T-TaYO₄ (#88), oxygen-site nitrogen (N_O), Δμ at the growth limit of lowest defect ΔH_f / r²SCAN with HSE06 band edges (remark: further charges may be stable) / formation energy (charge +3, Fermi level at VBM): -2.46 eV / formation energy (charge +2, Fermi level at VBM): -1.34 eV / formation energy (charge 0, Fermi level at VBM): 2.44 eV / formation energy (charge -1, Fermi level at VBM): 4.36 eV
Na2LuMoO4(PO4) (Ibca), interstitial O, in the growth that favours it most / r²SCAN with HSE06 band edges / formation energy (charge +2, Fermi level at VBM): 0.17 eV / formation energy (charge +1, Fermi level at VBM): 0.65 eV / formation energy (charge 0, Fermi level at VBM): 2.16 eV / formation energy (charge -1, Fermi level at VBM): 5.45 eV / formation energy (charge -2, Fermi level at VBM): 8.93 eV
Zn2BeO3 (Imm2), interstitial H, in the growth that favours it most / r²SCAN with HSE06 band edges / formation energy (charge +1, Fermi level at VBM): -1.34 eV / formation energy (charge 0, Fermi level at VBM): 2.17 eV / formation energy (charge -1, Fermi level at VBM): 5.90 eV
La2ZnPdO6 (P21/c), Zn vacancy, in equilibrium with the phases into which the crystal would decompose / r²SCAN with HSE06 band edges / formation energy (charge +1, Fermi level at VBM): 3.97 eV / formation energy (charge -1, Fermi level at VBM): 4.47 eV / formation energy (charge -2, Fermi level at VBM): 4.93 eV
AlIrTiMg (#216), iridium vacancy (V_Ir), Δμ at the growth limit of lowest defect ΔH_f / r²SCAN with HSE06 band edges / formation energy (charge -3, Fermi level at VBM): 7.26 eV
rutile GeO2 (P42/mnm), C on O's site, in the growth that favours it most / r²SCAN with HSE06 band edges (remark: further charges may be stable) / formation energy (charge 0, Fermi level at VBM): 4.89 eV / formation energy (charge -1, Fermi level at VBM): 7.04 eV
ZnIn2TeSe3 (P1), Ni on Zn's site, in the growth that favours it most / r²SCAN+rVV10 with HSE06 band edges / formation energy (charge +2, Fermi level at VBM): 1.32 eV / formation energy (charge +1, Fermi level at VBM): 0.59 eV / formation energy (charge 0, Fermi level at VBM): 0.59 eV / formation energy (charge -1, Fermi level at VBM): 1.90 eV / formation energy (charge -2, Fermi level at VBM): 4.03 eV
ScEr₃K₄O₈ (#166), erbium-site zirconium (Zr_Er), Δμ at the growth limit of lowest defect ΔH_f / r²SCAN with HSE06 band edges (remark: further charges may be stable) / formation energy (charge +1, Fermi level at VBM): -3.95 eV / formation energy (charge 0, Fermi level at VBM): 0.66 eV
ordered AgGaTe₀.₅S₁.₅ (#5), tellurium-site fluorine (F_Te), Δμ at the growth limit of lowest defect ΔH_f / r²SCAN with HSE06 band edges / formation energy (charge +1, Fermi level at VBM): 0.27 eV / formation energy (charge -1, Fermi level at VBM): 3.14 eV
Ti₂PtBa₄O₁₀ (#64), titanium vacancy (V_Ti), Δμ at the growth limit of lowest defect ΔH_f / r²SCAN with HSE06 band edges / formation energy (charge -4, Fermi level at VBM): 9.20 eV
ordered CuGaTe₁.₅S₀.₅ (#5), tellurium vacancy (V_Te), under growth conditions most conducive to the defect, on the 2a site at (0, 0.73, 0) / r²SCAN+rVV10 with HSE06 band edges (remark: further charges may be stable) / formation energy (charge +2, Fermi level at VBM): 1.81 eV / formation energy (charge +1, Fermi level at VBM): 2.55 eV / formation energy (charge 0, Fermi level at VBM): 2.04 eV / formation energy (charge -2, Fermi level at VBM): 4.08 eV
ordered CuGaSe₀.₅S₁.₅ (#5), gallium-site silicon (Si_Ga), Δμ at the growth limit of lowest defect ΔH_f / r²SCAN with HSE06 band edges / formation energy (charge +1, Fermi level at VBM): -0.31 eV / formation energy (charge 0, Fermi level at VBM): 1.60 eV / formation energy (charge -1, Fermi level at VBM): 3.62 eV